Compound, Symmetry, Method, Log moment slope with log volume, Hydrostatic bulk modulus [GPa]
VNiIr, Cm, r2SCAN, 12.2, 273